Calculated properties

Mg2YAsO6 (space group #146), R3 chemical order, 54% hetero-pairs; AM05 (remark: doubtful: it includes the strain energy of another functional's geometry); energy relative to the R3 order with 100% unlike pairs -35.35 meV/atom